{"formula": "CaCu2SnGeTe4", "sg": "P1", "xc": "r²SCAN+rVV10", "magnetic moment [μB per formula unit]": 0.00}
{"formula": "MnFe2Co2", "sg": "Immm", "xc": "DFT-PBEsol", "remark": "doubtful; another spin order may be lower", "magnetic moment [μB per formula unit]": 4.06}
{"formula": "Ru3Co2Ni", "sg": "P-3m1", "xc": "vdW-DF-cx", "remark": "another spin order may be lower", "magnetic moment [μB per formula unit]": 3.02}
{"formula": "MnFePtGa", "sg": "F-43m", "xc": "DFT-PBEsol", "remark": "another spin order may be lower", "magnetic moment [μB per formula unit]": 5.01}
{"formula": "OsTeSe", "sg": "P2_13", "xc": "r²SCAN+rVV10", "magnetic moment [μB per formula unit]": 0.00}
{"formula": "BiGeSe", "sg": "C2/m", "xc": "r²SCAN+rVV10", "magnetic moment [μB per formula unit]": 0.00}
{"formula": "FeCoRh2", "sg": "P4/mmm", "xc": "DFT (r2SCAN)", "magnetic moment [μB per formula unit]": 7.6}
{"formula": "YCrFeCoC", "sg": "Pmmm", "xc": "DFT-PBEsol", "remark": "another spin order may be lower", "magnetic moment [μB per formula unit]": 2.05}
{"formula": "VOs", "sg": "Pm-3m", "xc": "DFT-PBEsol", "magnetic moment [μB per formula unit]": 0.00}
{"formula": "BaSr4O5", "sg": "P6_3/mmc", "xc": "r²SCAN+rVV10", "magnetic moment [μB per formula unit]": 0.00}
{"formula": "Cr2ZrS4", "sg": "C2/m", "xc": "LDA+SOC", "magnetic moment [μB per formula unit]": 5.61}
{"formula": "CrB-type SrSi", "xc": "DFT (r2SCAN)", "magnetic moment [μB per formula unit]": 0.00}